Within r²SCAN, BaPt5Ge2 (Immm, No. 71) is found to have a barium 5d density of states at the Fermi energy per eV per barium atom of 0.35, a platinum 5d density of states at the Fermi energy per eV per platinum atom of 0.25, a germanium 4s density of states at the Fermi energy per eV per germanium atom of 0.028 and a germanium 4p density of states at the Fermi energy per eV per germanium atom of 0.32. Within r²SCAN, MgInSn2 (P4/mmm, No. 123) is found to have an indium 5s density of states at the Fermi energy per eV per indium atom of 0.13, an indium 5p density of states at the Fermi energy per eV per indium atom of 0.19, a tin 5s density of states at the Fermi energy per eV per tin atom of 0.072 and a tin 5p density of states at the Fermi energy per eV per tin atom of 0.47. MgHfTi (P4/nmm, No. 129) was studied in r²SCAN, where its hafnium 5d density of states at the Fermi energy per eV per hafnium atom equals 0.58 and its titanium 3d density of states at the Fermi energy per eV per titanium atom equals 0.97. Within r²SCAN, Sc5NbC4 (C2/m, No. 12) is found to have a scandium 3d density of states at the Fermi energy per eV per scandium atom of 0.40, a niobium 4d density of states at the Fermi energy per eV per niobium atom of 0.31 and a carbon 2p density of states at the Fermi energy per eV per carbon atom of 0.095. Within r²SCAN, FeRh2 (I41/amd, No. 141) is found to have an iron 3d density of states at the Fermi energy per eV per iron atom of 0.49 and a rhodium 4d density of states at the Fermi energy per eV per rhodium atom of 0.88. Mg2ZrNi (P4mm, No. 99) was studied in r²SCAN, where its zirconium 4d density of states at the Fermi energy per eV per zirconium atom equals 1.12 and its nickel 3d density of states at the Fermi energy per eV per nickel atom equals 0.59. Y4PdSi3 (Pmm2) was studied in r²SCAN, where its yttrium 4d density of states at the Fermi energy per eV per yttrium atom equals 0.69, its palladium 4d density of states at the Fermi energy per eV per palladium atom equals 0.16 and its silicon 3p density of states at the Fermi energy per eV per silicon atom equals 0.22. Sr2Mg3Zn6 (Cmmm, No. 65) was studied in r²SCAN, where its strontium 4d density of states at the Fermi energy per eV per strontium atom equals 0.86 and its zinc 3d density of states at the Fermi energy per eV per zinc atom equals 0.006. Within r2SCAN+rVV10, Fr3AuPo (P63/m, No. 176) is found to have a gold 5d density of states at the Fermi energy per eV per gold atom of 0.008 and a polonium 6p density of states at the Fermi energy per eV per polonium atom of 0.080. LaRhCN (P4/nmm, No. 129) was studied in r²SCAN, where its lanthanum 5d density of states at the Fermi energy per eV per lanthanum atom equals 0.41, its lanthanum 4f density of states at the Fermi energy per eV per lanthanum atom equals 0.098, its rhodium 4d density of states at the Fermi energy per eV per rhodium atom equals 0.36, its carbon 2p density of states at the Fermi energy per eV per carbon atom equals 0.15 and its nitrogen 2p density of states at the Fermi energy per eV per nitrogen atom equals 0.085. ScZr2Bi (Cmcm) was studied in r²SCAN, where its scandium 3d density of states at the Fermi energy per eV per scandium atom equals 1.59, its zirconium 4d density of states at the Fermi energy per eV per zirconium atom equals 0.82, its bismuth 6s density of states at the Fermi energy per eV per bismuth atom equals 0.010 and its bismuth 6p density of states at the Fermi energy per eV per bismuth atom equals 0.094. Within r²SCAN, PrNi9Si2 (I41/amd, No. 141) is found to have a praseodymium 5d density of states at the Fermi energy per eV per praseodymium atom of 0.28, a nickel 3d density of states at the Fermi energy per eV per nickel atom of 0.61 and a silicon 3p density of states at the Fermi energy per eV per silicon atom of 0.17. Within r²SCAN, HfRhGa2 (Cmcm, No. 63) is found to have a hafnium 5d density of states at the Fermi energy per eV per hafnium atom of 0.70, a rhodium 4d density of states at the Fermi energy per eV per rhodium atom of 0.39, a gallium 4s density of states at the Fermi energy per eV per gallium atom of 0.016 and a gallium 4p density of states at the Fermi energy per eV per gallium atom of 0.18. CuMnS4 (P21/c) was studied in r²SCAN, where its copper 3d density of states at the Fermi energy per eV per copper atom equals 0.40, its manganese 3d density of states at the Fermi energy per eV per manganese atom equals 0.22 and its sulfur 3p density of states at the Fermi energy per eV per sulfur atom equals 0.26. Within r²SCAN, skutterudite LaRu4P12 is found to have a lanthanum 5d density of states at the Fermi energy per eV per lanthanum atom of 0.079, a lanthanum 4f density of states at the Fermi energy per eV per lanthanum atom of 0.20, a ruthenium 4d density of states at the Fermi energy per eV per ruthenium atom of 0.21 and a phosphorus 3p density of states at the Fermi energy per eV per phosphorus atom of 0.25. Within r²SCAN, FeRuPt14 (Amm2, No. 38) is found to have an iron 3d density of states at the Fermi energy per eV per iron atom of 0.40, a ruthenium 4d density of states at the Fermi energy per eV per ruthenium atom of 1.39 and a platinum 5d density of states at the Fermi energy per eV per platinum atom of 1.29. Within r²SCAN, Sr2Ni5Cu5 (Pmmm, No. 47) is found to have a strontium 4d density of states at the Fermi energy per eV per strontium atom of 0.12, a nickel 3d density of states at the Fermi energy per eV per nickel atom of 0.75 and a copper 3d density of states at the Fermi energy per eV per copper atom of 0.098. Within r²SCAN, MgFeP (P4/nmm) is found to have an iron 3d density of states at the Fermi energy per eV per iron atom of 0.087 and a phosphorus 3p density of states at the Fermi energy per eV per phosphorus atom of 0.007. IrPd2Al8 (C2/m, No. 12) was studied in r²SCAN, where its iridium 5d density of states at the Fermi energy per eV per iridium atom equals 0.18, its palladium 4d density of states at the Fermi energy per eV per palladium atom equals 0.10 and its aluminum 3p density of states at the Fermi energy per eV per aluminum atom equals 0.19. ZnSiP (Cm) was studied in r2SCAN+rVV10, where its zinc 3d density of states at the Fermi energy per eV per zinc atom equals 0.002, its silicon 3p density of states at the Fermi energy per eV per silicon atom equals 0.027 and its phosphorus 3p density of states at the Fermi energy per eV per phosphorus atom equals 0.027. Ca2Ir3PdSn4 (P-4m2, No. 115) was studied in r²SCAN, where its calcium 3d density of states at the Fermi energy per eV per calcium atom equals 0.46, its iridium 5d density of states at the Fermi energy per eV per iridium atom equals 0.75, its palladium 4d density of states at the Fermi energy per eV per palladium atom equals 0.38, its tin 5s density of states at the Fermi energy per eV per tin atom equals 0.059 and its tin 5p density of states at the Fermi energy per eV per tin atom equals 0.52. Pt3AuB (R-3m, No. 166) was studied in r²SCAN, where its platinum 5d density of states at the Fermi energy per eV per platinum atom equals 0.30, its gold 5d density of states at the Fermi energy per eV per gold atom equals 0.17 and its boron 2p density of states at the Fermi energy per eV per boron atom equals 0.14. La6Zn2Al (Immm) was studied in r²SCAN, where its lanthanum 5d density of states at the Fermi energy per eV per lanthanum atom equals 1.36, its lanthanum 4f density of states at the Fermi energy per eV per lanthanum atom equals 0.14, its zinc 3d density of states at the Fermi energy per eV per zinc atom equals 0.017 and its aluminum 3p density of states at the Fermi energy per eV per aluminum atom equals 0.65. Sc4Ir3Ag (R-3m, No. 166) was studied in r²SCAN, where its scandium 3d density of states at the Fermi energy per eV per scandium atom equals 0.50, its iridium 5d density of states at the Fermi energy per eV per iridium atom equals 0.25 and its silver 4d density of states at the Fermi energy per eV per silver atom equals 0.14. ZrNiSiP (P4/nmm, No. 129) was studied in r²SCAN, where its zirconium 4d density of states at the Fermi energy per eV per zirconium atom equals 0.54, its nickel 3d density of states at the Fermi energy per eV per nickel atom equals 1.50, its silicon 3p density of states at the Fermi energy per eV per silicon atom equals 0.15 and its phosphorus 3p density of states at the Fermi energy per eV per phosphorus atom equals 0.40. Rh3Sn2 (P-3m1, No. 164) was studied in r²SCAN, where its rhodium 4d density of states at the Fermi energy per eV per rhodium atom equals 0.36, its tin 5s density of states at the Fermi energy per eV per tin atom equals 0.029 and its tin 5p density of states at the Fermi energy per eV per tin atom equals 0.092. Within r²SCAN, HfZrRh (P4/nmm, No. 129) is found to have a hafnium 5d density of states at the Fermi energy per eV per hafnium atom of 0.55, a zirconium 4d density of states at the Fermi energy per eV per zirconium atom of 0.59 and a rhodium 4d density of states at the Fermi energy per eV per rhodium atom of 0.60. Within r²SCAN, CoPd (R-3m, No. 166) is found to have a cobalt 3d density of states at the Fermi energy per eV per cobalt atom of 1.32 and a palladium 4d density of states at the Fermi energy per eV per palladium atom of 0.59. Within r²SCAN, La7Ni3 (P63mc, No. 186) is found to have a lanthanum 5d density of states at the Fermi energy per eV per lanthanum atom of 0.98, a lanthanum 4f density of states at the Fermi energy per eV per lanthanum atom of 0.096 and a nickel 3d density of states at the Fermi energy per eV per nickel atom of 0.25. Within r²SCAN, Rb2PaU3O12 (R-3m) is found to have a protactinium 6d density of states at the Fermi energy per eV per protactinium atom of 0.005, a protactinium 5f density of states at the Fermi energy per eV per protactinium atom of 0.020, a uranium 6d density of states at the Fermi energy per eV per uranium atom of 0.002, a uranium 5f density of states at the Fermi energy per eV per uranium atom of 3.48 and an oxygen 2p density of states at the Fermi energy per eV per oxygen atom of 0.002. Within r²SCAN, Au5Zn2 (C2/c, No. 15) is found to have a gold 5d density of states at the Fermi energy per eV per gold atom of 0.061 and a zinc 3d density of states at the Fermi energy per eV per zinc atom of 0.005. Within r²SCAN, Cu5Si (P4/mmm) is found to have a copper 3d density of states at the Fermi energy per eV per copper atom of 0.092 and a silicon 3p density of states at the Fermi energy per eV per silicon atom of 0.23.